Calculated properties

1. Pd2RhNb [I4/mmm]: DFT (r2SCAN) ε_1 at 633 nm 19, optical dielectric constant (imaginary part, 633 nm) 47